Computed values

HSE predicts that AlZn7Na2 (space group #115) has a calculated band gap of 0.00 eV.
r²SCAN+rVV10 gives YLaTeO6 (space group #13) a volume of 13.6 Å³ per atom.
HSE06 + SOC predicts that Ag8SF6 (space group #148) has a undoped Seebeck coefficient with scattering by density of states (600 K) of -902 μV/K and a undoped Seebeck coefficient with scattering by density of states (900 K) of -601 μV/K.
r²SCAN predicts that VTiMnSe4 (space group #8) (at a temperature of 600 K) has a lattice thermal conductivity within one 100 nm grain (a) of 0.95 W/(m K), a lattice thermal conductivity within one 100 nm grain (b) of 1.8 W/(m K) and a lattice thermal conductivity within one 100 nm grain (c) of 1.3 W/(m K).
HSE12s gives the (010) surface of SrCa3Zn (space group Cm) (4.1 Å film) (remark: doubtful: it includes the strain energy of another functional's geometry) a surface energy of 0.48 J/m².
r²SCAN gives NiMn2N2 (space group I4/mmm) an elastic constant (C11) of 332 GPa, an elastic constant (C12) of 138 GPa, an elastic constant (C13) of 105 GPa, an elastic constant (C33) of 261 GPa, an elastic constant (C44) of 86.1 GPa and an elastic constant (C66) of 178 GPa.
HSE predicts that WSc2O6 (space group #136) has a calculated band gap of 3.95 eV.
GGA-PBEsol predicts that the (11-20) facet of GaRbSbH (space group #156) (6.5 Å thick film) has a surface ionization energy of 3.87 eV.